When C18H24N4O8S2 [P-1] is calculated with r2SCAN+rVV10, the elastic stiffness constant C11 is 28.8 GPa, the elastic stiffness constant C12 is 16.3 GPa, the elastic stiffness constant C13 is 15.6 GPa, the elastic stiffness constant C22 is 24.9 GPa, the elastic stiffness constant C23 is 11.1 GPa and the elastic stiffness constant C33 is 26.4 GPa. We ran PBEsol+DMFT on a tantalum-for-niobium substitution (site 2 of 2) in Mo1 Nb2 Se4 Te2 [P3m1] (with 12.5% tantalum) and found that its highest long-lived on-site d-electron moment in the paramagnetic (PM) phase is 0.313 μ_B and its max. instantaneous d moment is 1.800 μ_B. We ran MACE-MPA-0 (machine-learned potential) on P2 Y1 [P6/mmm] and found that its minimum optical phonon frequency ω_min at the Γ point (imaginary modes negative) is 127.8 cm⁻¹. When In2Bi [P63/mmc] is calculated with the RPA on the bulk modulus (on r2SCAN's orbitals), the B0 (RPA) is 46.9 GPa. We ran r2SCAN+rVV10 on amorphous Ti83Zr17 oxide (remark: a learned potential made the glass) and found that its harmonic specific heat at 100 K is 0.220 J/g·K, its harmonic specific heat at 150 K is 0.363 J/g·K, its harmonic specific heat at 200 K is 0.478 J/g·K, its harmonic specific heat at 250 K is 0.564 J/g·K, its harmonic specific heat at room temperature is 0.627 J/g·K and its harmonic specific heat at 400 K is 0.709 J/g·K. When MgHg2Cd2Se5 [I-4m2] is calculated with HSE, the calculated smallest valence-to-conduction band separation at the same k-point is 0.97 eV, the calculated band gap with SOC is 0.86 eV and the calculated minimum vertical band gap in the presence of SOC is 0.86 eV. We ran r2SCAN+rVV10 shifted to the HSE06 gap on Ag1 F2 [Cmce] and found that its calculated absorption onset energy minus bandgap is 0.12 eV, its E_onset (direct absorption, α = 10/μm) is 2.76 eV, its absorption coefficient at 589 nm from direct transitions is 0.00 per μm and its η_max of an ideal 0.5 μm thick solar cell (direct transitions only) is 7.6 %. When Cd1 Mg1 Se4 Zn2 [I-42m] is calculated with r²SCAN, the calculated smallest valence-to-conduction band separation at the same k-point is 1.90 eV. We ran r²SCAN on Al1 Ge7 Sc4 [I-4m2] and found that its real part of the relative permittivity at 633 nm is -2.1 and its imaginary part of the dielectric constant at a wavelength of 633 nm is 21. We ran r²SCAN on MnAgZn2 [Fm-3m] and found that its imaginary dielectric function ε2 (interband only) at 0.5 eV is 12, its imaginary dielectric function ε2 (interband only) at 0.75 eV is 8.5, its imaginary dielectric function ε2 (interband only) at 1 eV is 7.6, its imaginary dielectric function ε2 (interband only) at 1.25 eV is 19, its imaginary dielectric function ε2 (interband only) at 1.5 eV is 14 and its imaginary dielectric function ε2 (interband only) at 2 eV is 5.7. When CdC2H3PO3·H2O [Pmn21] is calculated with r2SCAN+rVV10, the elastic stiffness constant C11 is 62.3 GPa, the elastic stiffness constant C12 is 3.0 GPa, the elastic stiffness constant C13 is 14.4 GPa, the elastic stiffness constant C22 is 24.9 GPa, the elastic stiffness constant C23 is 6.5 GPa and the elastic stiffness constant C33 is 73.7 GPa. We ran r2SCAN+rVV10 with HSE06 band edges on a tellurium-for-arsenic substitution in As2 Cd1 [I4122] (defect formation energy minimized over growth conditions) (remark: further charges may be stable) and found that its defect formation energy with EF halfway between the VBM and CBM is 0.68 eV. We ran r2SCAN+rVV10 on Li1 Pa1 Sc2 Se6 [R3] and found that its formation energy from the elements is -1.69 eV per atom. When As2 Ba1 O1 Zr2 [P4/mmm] is calculated with r²SCAN, the As quadrupolar asymmetry parameter ηQ is 0.00, the magnitude of the As quadrupole coupling constant is 18.0 MHz, the highest NQR transition frequency for As is 8.99 MHz, the electric field gradient Vzz at O is 1.86 ×10²¹ V/m², the O quadrupolar asymmetry parameter ηQ is 0.00 and the magnitude of the O quadrupole coupling constant is 1.15 MHz. When C2 O6 Pb1 Rb1 [C2/c] is calculated with r²SCAN, the formation energy from the elements is -1.49 eV per atom. When H4 La2 Se1 [R-3m] is calculated with r²SCAN, the average net Bader charge per La atom is 1.87 e, the average net Bader charge per H atom is -0.63 e and the average net Bader charge per Se atom is -1.22 e. When YCu2Sn2 [P21/m] is calculated with r²SCAN, the average net Bader charge per Y atom is 1.70 e, the average net Bader charge per Cu atom is -0.52 e and the average net Bader charge per Sn atom is -0.33 e. When K2PdAs2Se6 [P-3] is calculated with r2SCAN+rVV10, the in-plane (ab) hole effective mass is 1.3 m0 and the hole effective mass along c is 2.4 m0. We ran r²SCAN on NiAsP [Pmn21] (remark: metallic, and in good metals electrons carry most of the heat) and found that its Pugh's ratio B/G is 1.74, its longitudinal sound velocity is 6.32 km/s, its transverse sound velocity is 3.61 km/s, its mean sound velocity vm is 4.01 km/s, its Debye characteristic temperature is 484 K and its κL,min is 1.2 W m-1 K-1. We ran r²SCAN on B4 Mo2 Nb1 Ta1 [Amm2] and found that its resistivity–mean free path product along the worst axis is 12.0 ×10⁻¹⁶ Ω m². We ran HSE on carbon in an interstitial position in InGaZnO4 glass (avg. over sites) (remark: this method failed its lab check; a learned potential made the glass; only 3 of 6 sites gave a value; often metastable) and found that its (−/2−) level relative to the valence band maximum is 3.43 eV, its (−/2−) level's depth below the conduction band minimum is -0.73 eV, its (2−/3−) level relative to the valence band maximum is 3.83 eV and its (2−/3−) level's depth below the conduction band minimum is -1.07 eV. When C3 Hf2 Nb1 [Pnma] is calculated with r²SCAN, the Hf 5d partial density of states at the Fermi level per eV per Hf atom is 0.18, the Nb 4d partial density of states at the Fermi level per eV per Nb atom is 0.50 and the C 2p partial density of states at the Fermi level per eV per C atom is 0.17. We ran r²SCAN on Al1 Mg1 Nb1 Os1 [F-43m] and found that its minimum optical phonon frequency ω_min at the Γ point (imaginary modes negative) is 171.9 cm⁻¹. When a bromine self-interstitial in beta-ZrNBr (defect formation energy minimized over growth conditions) is calculated with r2SCAN+rVV10 with HSE06 band edges, the defect formation energy ΔHD,q (q = +1, EF = EV) is 3.15 eV, the defect formation energy ΔHD,q (q = 0, EF = EV) is 5.23 eV and the defect formation energy ΔHD,q (q = -1, EF = EV) is 6.69 eV.